Computed values

| Formula | Space group | Case | Functional | Remark | Result |
|---|---|---|---|---|---|
| Mg2HgZnSe4 | I-42m | Fe on Mg's site | r2SCAN+rVV10 with HSE06 band edges | - | (0/+1) charge transition level above the VBM 1.06 eV; (0/+1) charge transition level below the CBM 1.07 eV |
| monoclinic Ba<sub>3</sub>S<sub>4</sub>I<sub>2</sub> | C2/c | I-site O | HSE06 | further charges may be stable | (0/+1) charge transition level above the VBM 0.26 eV; (0/+1) charge transition level below the CBM 2.99 eV; (-1/0) charge transition level above the VBM 0.74 eV; (-1/0) charge transition level below the CBM 2.51 eV |
| Al5C3N | P63/mmc | interstitial C | HSE06 | - | (0/+1) charge transition level above the VBM 0.85 eV; (0/+1) charge transition level below the CBM 1.46 eV; (-1/0) charge transition level above the VBM 1.48 eV; (-1/0) charge transition level below the CBM 0.84 eV; (-2/-1) charge transition level above the VBM 1.60 eV; (-2/-1) charge transition level below the CBM 0.72 eV |
| baddeleyite-type hafnium(IV) oxide | - | Hf-site In neighboring O-site C | PBE0 | the host may rearrange around C_O–In_Hf(+2) | (+2/+3) charge transition level above the VBM 3.21 eV; (0/+2) charge transition level above the VBM 3.50 eV |
| pseudocubic Si<sub>3</sub>P<sub>4</sub> | P-43m | Si-site Al | DD-RSH-CAM | - | (-1/0) charge transition level above the VBM 0.04 eV; (-1/0) charge transition level below the CBM 0.88 eV |
| orthorhombic CuBSe<sub>2</sub> | Pna2<sub>1</sub> | interstitial Cu | r2SCAN with HSE06 band edges | further charges may be stable | (0/+1) charge transition level above the VBM 1.68 eV; (0/+1) charge transition level below the CBM 0.93 eV |
| hexagonal SrBe<sub>3</sub>O<sub>4</sub> | P-62c | Sr-site Li | r2SCAN with HSE06 band edges | further charges may be stable | (-1/0) charge transition level above the VBM 1.62 eV; (-1/0) charge transition level below the CBM 4.11 eV |
| wollastonite-2M (monocalcium silicate) | - | vacancy on the O sublattice, site 4e at 0.24 0.63 0.01 | HSE06 | - | (0/+2) charge transition level above the VBM 3.49 eV; (0/+2) charge transition level below the CBM 3.22 eV; (-1/0) charge transition level above the VBM 6.64 eV; (-1/0) charge transition level below the CBM 0.07 eV |
| orthorhombic BaSr<sub>2</sub>O<sub>3</sub> | Immm | interstitial O | r2SCAN with HSE06 band edges | further charges may be stable | (-2/0) charge transition level above the VBM 2.33 eV; (-2/0) charge transition level below the CBM 1.60 eV |
| triclinic Na<sub>2</sub>HfSi<sub>2</sub>O<sub>7</sub> | P-1 | antisite Hf on the Na sublattice, site 2i at 0.26 0.15 0.51 | r2SCAN with HSE06 band edges | further charges may be stable | (-2/0) charge transition level above the VBM 5.90 eV; (-2/0) charge transition level below the CBM 0.58 eV |
| C17H10AgF5N4O2 | P-1 | S on F's site, site 2i at 0.39 0.67 0.2 | r2SCAN+rVV10 with HSE06 band edges | - | (0/+1) charge transition level above the VBM 0.24 eV; (0/+1) charge transition level below the CBM 2.58 eV; (-1/0) charge transition level above the VBM 1.76 eV; (-1/0) charge transition level below the CBM 1.06 eV |
| orthorhombic MgHf<sub>2</sub>O<sub>5</sub> | Cmcm | vacancy on the O sublattice, site 8f at 0 0.05 0.11 | DD-RSH-CAM | further charges may be stable | (-2/-1) charge transition level above the VBM 7.41 eV; (-2/-1) charge transition level below the CBM 0.65 eV |